DFT results

* monoclinic Pd$_{5}$In [P2/m]: DFT-r2SCAN unit-cell edge length a 3.954 Å, b 4.014 Å, lattice constant c 6.215 Å, crystallographic density D$_{x}$ 11.49 g/cc, mean nearest-neighbour distance 2.776 Å, mean interatomic distance between indium and its 12 nearest neighbouring atoms 2.811 Å
* tetragonal Fe$_{3}$Al$_{4}$ (1 0 0) surface [I4/mmm], 5.9 Å thick film: DFT-HSE06 (remark: doubtful: it includes the strain energy of another functional's geometry) surface energy σ 1.69 J/m²
* orthorhombic Li$_{3}$AuS$_{2}$ [Ibam]: r2SCAN+rVV10 formation energy -1.16 eV atom⁻¹
* rhombohedral Sr$_{3}$Rh$_{2}$O$_{9}$ [R$\bar{3}$c]: DFT-r2SCAN energy above the ground-state hull 17 meV/atom, cohesive energy (E$_{coh}$) 4.75 eV atom⁻¹, crystallographic density D$_{x}$ 5.70 g/cc
* orthorhombic Pb$_{2}$HgSTe$_{2}$ [Imm2]: HISS atomic volume 30.8 Å³/atom
* hexagonal MgAl$_{2}$B$_{6}$ [P6/mmm]: DFT-HSE06 lowest zone-center optical phonon frequency (negative if imaginary) 249.8 cm⁻¹
* triclinic CuU$_{3}$O$_{10}$ [P$\bar{1}$]: DFT-r2SCAN m$_{e}$* 9.50 m_e
* tetragonal BaMgIrAl$_{2}$ [P4/mmm]: DFT-r2SCAN shortest Ir–Al bond length 2.41 Å, shortest Mg–Ir bond length 2.55 Å, shortest Ba–Mg bond length 3.41 Å
* rhombohedral LiBiTi$_{2}$O$_{6}$ [R3]: DFT-r2SCAN m$_{e}$* 3.10 m_e
* orthorhombic Pd$_{3}$InAs$_{3}$ [Pmn2$_{1}$]: r2SCAN+rVV10 crystallographic density D$_{x}$ 8.51 g/cc, formation energy with respect to competing phases 93 meV/atom, cohesive energy (E$_{coh}$) 3.95 eV atom⁻¹, density of states at the Fermi level 0.39 per eV per atom
* Y9Al3N2 [P-3m1], neutral Al-on-Y antisite (13-fold site), 28-atom cell, from the pure elements: DFT-PBEsol energy of formation 0.39 eV
* trigonal Al$_{2}$GeSiTe$_{6}$ [P31m]: r2SCAN+rVV10 formation energy -0.31 eV atom⁻¹
* half-Heusler NbRuSb: HSE06 + spin-orbit coupling 600 K conductivity-to-relaxation-time ratio (undoped) 0.00075 ×10¹⁸ per Ω m s, 900 K conductivity-to-relaxation-time ratio (undoped) 0.036 ×10¹⁸ per Ω m s
* orthorhombic Hf$_{2}$FeB$_{2}$ [Cmmm]: DFT-r2SCAN d ln M/d ln V 5.22, bulk modulus (K) 176 GPa
* Cd4SSe3 [Pmmm]: DFT-r2SCAN formation energy -0.67 eV atom⁻¹
* Mg2Ni3Si [R-3m]: DFT-r2SCAN ⟨q$_{Bader}$⟩(Mg) 1.59 e, ⟨q$_{Bader}$⟩(Ni) -0.95 e, ⟨q$_{Bader}$⟩(Si) -0.34 e